Ni₂Si(001) on Pm(0001)
functional: r²SCAN+rVV10
W_sep: 3.48 J m-2
minimum interfacial distance: 2.59 Å
contact potential: 1.37 eV